When Eu on Sb's site in Sb2O3 (space group Pccn) is calculated with r²SCAN with HSE06 band edges (remark: further charges may be stable), the zero-phonon line (ZPL) for electron capture at q = 0 is 1.68 eV, the Franck–Condon shift for electron capture at charge 0 is 0.57 eV, the mean phonon energy of the q → q − 1 electron-capture transition with q = 0 is 49 meV, the Huang–Rhys factor (lower bound) for electron capture in the 0 charge state is 11.7, the classical electron capture barrier for charge state 0 is 0.53 eV and the peak emission energy E$_{em}$ for electron capture at charge 0 (if radiative) is 1.10 eV.